Computed values

According to DFT (r2SCAN), Pb7Mn2Si6O21 (P-1) has a shear modulus of 32 GPa and a Young's modulus of 80 GPa.